Simulation summary

formula; symmetry; case; method; remark; result
CoPtF6; R-3, no. 148; at 3 GPa; PBEsol+DMFT; -; "largest persistent d-electron local moment in the paramagnet 2.891 Bohr magnetons; instantaneous d-shell moment (maximum over sites) 2.914 Bohr magnetons"
V5S4; I4/m, no. 87; -; HSE06; -; calculated E_gap 1.04 eV
CoPdF6; R-3; -; r2SCAN+U; -; "energy above the convex hull 0.0 meV/atom; theoretical density 4.80 g/cm3"
Hf2TiPd4As4; Pm; -; r2SCAN; -; total DOS at the Fermi energy calculated with SOC 0.12 per eV per atom
U2(PO4)3; Cc; -; HSE06; -; magnitude of the largest U magnetic moment within atomic spheres 1.68 Bohr magnetons
Y12Cu6Sn; Im-3, no. 204; -; r2SCAN; -; B0 57 GPa
MnPd4; I4/m, no. 87; -; r2SCAN; -; "axial strain εa (%) at a volume strain of 1% 0.33; Δc/c0 in percent at a ΔV/V0 of 1% 0.33"
Ni2Al; C2/m, no. 12; -; r2SCAN; -; density of states at the Fermi level 0.44 per eV per atom
C23H15BrO; P21, no. 4; -; r2SCAN+rVV10; -; "energy above the convex hull 186 meV/atom; E_coh per atom 5.43 eV/atom; theoretical density 1.64 g/cm3"
KHI2; R-3m; -; HSE06+BSE; -; "Eb^exc of the direct-exciton ground state 1.215 eV; energy of the first bright exciton 3.676 eV; refractive index at 589 nm including excitonic effects 1.999"
V5Si; Cmmm, no. 65; -; r2SCAN; -; frequency of the lowest Γ-point optical mode (negative values denote imaginary frequencies) 144.2 cm^-1
Li3CuBeS3; Cm, no. 8; -; AFQMC on cohesion (with the RPA's size correction); -; "AFQMC atomization energy per atom 3.81 eV/atom; fraction of the cohesive energy due to electron correlation 34 %"
C9H10NO12Pr; P-1, no. 2; -; r2SCAN+rVV10 shifted to the HSE06 gap; 4f levels left out; "photon energy hν at the 1 per micron onset of direct absorption 4.65 eV; calculated absorption threshold measured from the band-gap energy 0.17 eV; photon energy hν at the 10 per micron onset of direct absorption 4.74 eV; direct-transition absorption coefficient α(589 nm) 0.00 per μm; maximum theoretical PV efficiency for a 0.5-micrometer-thick absorber (direct absorption only) 0.0 %"
MgGa10O16; R3m, no. 160; -; r2SCAN; -; r2SCAN Boltzmann-transport lattice thermal conductivity κl along the best-conducting direction at room temperature 13.63 W/mK
quartz-type BAsO4; P3121; at 600 K; r2SCAN; -; "median free path of the heat carriers 37 nm; median phonon group velocity (heat-carrying modes) 3.9 km/s; median phonon lifetime (heat-carrying modes) 8.6 ps"
CdI2-type cobalt(II) bromide; -; two-dimensional structure, 1 layer; r2SCAN; -; net magnetic moment μ 1.00 Bohr magnetons per atom
Ca5RhPd2; Pbam, no. 55; -; r2SCAN; -; "interband contribution to ε2 at 0.5 eV 56; interband contribution to ε2 at 0.75 eV 37; interband contribution to ε2 at 1 eV 28; interband contribution to ε2 at 1.25 eV 18; interband contribution to ε2 at 1.5 eV 19; interband contribution to ε2 at 2 eV 12"
K3Y2NpS6; C2/m; -; r2SCAN+rVV10; -; absolute local spin moment on Np including SOC 3.48 Bohr magnetons
Hf2ZrPtAu2Al3; Amm2, no. 38; -; r2SCAN; -; "shear modulus μ 78.7 GPa; Young modulus 202 GPa; transverse contraction ratio 0.29; theoretical density 11.5 g/cm3; bulk modulus 158 GPa; universal elastic anisotropy (AU) 0.31"
Ru4CuGa5; P4/mmm, no. 123; -; r2SCAN; -; "L* (CIELAB colour) 70; a* coordinate in CIELAB color space 0.00; b* coordinate in CIELAB colour space -3; CIELAB chroma 3"
HfIrCu; Cmcm, no. 63; -; HSE06; -; formation energy from the elements -0.69 eV/atom
Fe3Ga4; C2/m; (001) surface, ending in 2 Ga over Fe; r2SCAN; -; WF 4.53 eV
Zr2Cr3Mn; C2/m, no. 12; -; r2SCAN; -; "single-crystal elastic constant C11 171 GPa; single-crystal elastic constant C12 37.4 GPa; single-crystal elastic constant C13 64.0 GPa; single-crystal elastic constant C22 203 GPa; single-crystal elastic constant C23 38.1 GPa; single-crystal elastic constant C33 189 GPa"
GaP/Si(001) heterojunction with Zn replacing an interfacial Si atom; -; 1.69×10¹⁴ per cm²; r2SCAN; -; dopant segregation energy (interface minus Si bulk) -0.85 eV
Al8Ga; I4/mmm, no. 139; -; PET-MAD-S 1.6 (machine-learned potential); -; frequency of the lowest Γ-point optical mode (negative values denote imaginary frequencies) 92.64 cm^-1
Cu2SiTe3; Cc, no. 9; temperature: 900, bands: hse06, carriers: electrons, doping: 19; strained cells' stresses (r2SCAN); -; AMSET input longitudinal modulus 96 GPa
Cs2NaVF6; C2/m; -; r2SCAN+U; -; VB1–VB2 splitting in the spin channel of the VBM 0.00 eV
Si2(CN2)N2; Aea2, no. 41; C-site Ti; r2SCAN with HSE06 band edges; -; number of unpaired electrons (q = -4) 0.00
CaAg2TeSe4; Imma, no. 74; -; r2SCAN; -; "single-crystal elastic constant C44 18.1 GPa; single-crystal elastic constant C55 17.5 GPa; single-crystal elastic constant C66 25.5 GPa"
amorphous (Y2O3)0.471(HfO2)0.529; -; -; r2SCAN+rVV10; a learned potential made the glass; "Born effective charge averaged over Hf atoms 4.73 e; Born effective charge averaged over O atoms -2.45 e; Born effective charge averaged over Y atoms 3.78 e"
Sr2CuSi; R3m, no. 160; on the lattice of Sr2CuGa; r2SCAN; -; "⟨dNN⟩ 2.868 Å; average of the 3 shortest interatomic distances from the Si site 2.526 Å"
TcC4H6S4; C2/m; -; r2SCAN + spin-orbit coupling; -; "spin splitting ΔEVB 0.00 meV; valence-band linear Rashba/Dresselhaus spin-splitting coefficient 0.00 eV Å; conduction-band spin splitting 0.00 meV; conduction-band spin-splitting coefficient α 0.00 eV Å"